First-principles data

Task: estimate the r2SCAN+rVV10 result for KNpCl₅ [C2/c].
Answer: density-of-states mass of conduction electrons 17 m₀, effective density of states at the conduction band edge at 300 K 1.8e+21 per cm³, E(next same-spin CB) − E(lowest CB) 0.06 eV, hole effective mass mp* 11 m₀, valence band DOS mass 12 m₀ and 300 K effective density of valence-band states NV 1.1e+21 per cm³

Task: estimate the r²SCAN result for Na2Cm2Ti3O10 [I4/mmm].
Answer: density-of-states mass of conduction electrons 1.2 m₀, effective density of states at the conduction band edge at 300 K 3.3e+19 per cm³, E(next same-spin CB) − E(lowest CB) 0.12 eV, hole effective mass mp* 4.8 m₀, valence band DOS mass 7.1 m₀ and 300 K effective density of valence-band states NV 4.7e+20 per cm³

Task: estimate the r2SCAN+U result for CsK2CrF6 [P21/c].
Answer: density-of-states mass of conduction electrons 13 m₀, effective density of states at the conduction band edge at 300 K 1.1e+21 per cm³, E(next same-spin CB) − E(lowest CB) 0.00 eV, energy separation to the opposite-spin conduction band minimum 0.70 eV, valence band DOS mass 28 m₀ and 300 K effective density of valence-band states NV 3.7e+21 per cm³

Q: What does r²SCAN give for magnesium thioaluminate [Fd-3m]?
A: The density-of-states mass of conduction electrons is 0.84 m₀, the effective density of states at the conduction band edge at 300 K is 1.9e+19 per cm³, the energy distance from the lowest conduction band to the next is 0.00 eV, the hole effective mass mp* is 1.0 m₀, the valence band DOS mass is 7.5 m₀ and the 300 K effective density of valence-band states NV is 5.2e+20 per cm³.

Task: estimate the r2SCAN+rVV10 result for C8H6Br2CuN2 [C2/m].
Answer: density-of-states mass of conduction electrons 13 m₀, effective density of states at the conduction band edge at 300 K 1.2e+21 per cm³, E(next same-spin CB) − E(lowest CB) 0.00 eV, hole effective mass mp* 8.5 m₀, valence band DOS mass 11 m₀ and 300 K effective density of valence-band states NV 9.2e+20 per cm³

Q: What does r2SCAN+rVV10 give for K2AcNpTe4 [P2/m]?
A: The density-of-states mass of conduction electrons is 1.2 m₀, the effective density of states at the conduction band edge at 300 K is 3.2e+19 per cm³, the E(next same-spin CB) − E(lowest CB) is 0.04 eV, the hole effective mass mp* is 1.9 m₀, the valence band DOS mass is 1.9 m₀ and the 300 K effective density of valence-band states NV is 6.6e+19 per cm³.

Task: estimate the r²SCAN result for Rb₂GeSi₃O₉ [P6₃/m].
Answer: density-of-states mass of conduction electrons 0.45 m₀, effective density of states at the conduction band edge at 300 K 7.7e+18 per cm³, energy distance from the lowest conduction band to the next 1.77 eV, hole effective mass mp* 2.9 m₀, valence band DOS mass 5.9 m₀ and 300 K effective density of valence-band states NV 3.6e+20 per cm³

Task: estimate the r2SCAN+U result for CaCuCo2F8 [Cmmm].
Answer: density-of-states mass of conduction electrons 22 m₀, effective density of states at the conduction band edge at 300 K 2.5e+21 per cm³, E(next same-spin CB) − E(lowest CB) 2.45 eV, hole effective mass mp* 7.6 m₀, valence band DOS mass 13 m₀ and 300 K effective density of valence-band states NV 1.1e+21 per cm³

Task: estimate the r²SCAN result for Hg₃ZrS₂F₆ [P-3m1].
Answer: density-of-states mass of conduction electrons 0.76 m₀, effective density of states at the conduction band edge at 300 K 1.6e+19 per cm³, energy distance from the lowest conduction band to the next 1.23 eV, hole effective mass mp* 3.6 m₀, valence band DOS mass 7.6 m₀ and 300 K effective density of valence-band states NV 5.3e+20 per cm³

Task: estimate the r²SCAN result for Sr₂HoOsO₆ [C2/m].
Answer: density-of-states mass of conduction electrons 1.9 m₀, effective density of states at the conduction band edge at 300 K 6.6e+19 per cm³, E(next same-spin CB) − E(lowest CB) 0.47 eV, hole effective mass mp* 3.2 m₀, valence band DOS mass 5.1 m₀ and 300 K effective density of valence-band states NV 2.9e+20 per cm³

Q: What does r2SCAN+rVV10 give for C₁₁H₈IN₃O [P-1]?
A: The density-of-states mass of conduction electrons is 10 m₀, the effective density of states at the conduction band edge at 300 K is 8e+20 per cm³, the energy distance from the lowest conduction band to the next is 0.03 eV, the hole effective mass mp* is 2.8 m₀, the valence band DOS mass is 8.0 m₀ and the 300 K effective density of valence-band states NV is 5.7e+20 per cm³.

Task: estimate the r2SCAN+rVV10 result for HgSO₄·3H₂O [Cc].
Answer: density-of-states mass of conduction electrons 0.65 m₀, effective density of states at the conduction band edge at 300 K 1.3e+19 per cm³, energy distance from the lowest conduction band to the next 0.85 eV, hole effective mass mp* 3.6 m₀, valence band DOS mass 3.0 m₀ and 300 K effective density of valence-band states NV 1.3e+20 per cm³

Task: estimate the r2SCAN+rVV10 result for AcIBr₂ [Cmcm].
Answer: density-of-states mass of conduction electrons 0.59 m₀, effective density of states at the conduction band edge at 300 K 1.1e+19 per cm³, energy distance from the lowest conduction band to the next 0.83 eV, hole effective mass mp* 1.2 m₀, valence band DOS mass 1.5 m₀ and 300 K effective density of valence-band states NV 4.4e+19 per cm³

Task: estimate the r²SCAN result for Cu₂SiSe₃ [Cc].
Answer: density-of-states mass of conduction electrons 0.14 m₀, effective density of states at the conduction band edge at 300 K 1.3e+18 per cm³, energy distance from the lowest conduction band to the next 0.74 eV, hole effective mass mp* 0.63 m₀, valence band DOS mass 1.4 m₀ and 300 K effective density of valence-band states NV 4.2e+19 per cm³

Q: What does r2SCAN+rVV10 give for K₄Re₂OCl₁₀ [I4/mmm]?
A: The density-of-states mass of conduction electrons is 15 m₀, the effective density of states at the conduction band edge at 300 K is 1.4e+21 per cm³, the E(next same-spin CB) − E(lowest CB) is 0.00 eV, the hole effective mass mp* is 4.1 m₀, the valence band DOS mass is 7.4 m₀ and the 300 K effective density of valence-band states NV is 5e+20 per cm³.

Task: estimate the r²SCAN result for LaAcCuO₄ [I4mm].
Answer: density-of-states mass of conduction electrons 3.6 m₀, effective density of states at the conduction band edge at 300 K 1.7e+20 per cm³, E(next same-spin CB) − E(lowest CB) 2.58 eV, hole effective mass mp* 1.7 m₀, valence band DOS mass 3.9 m₀ and 300 K effective density of valence-band states NV 1.9e+20 per cm³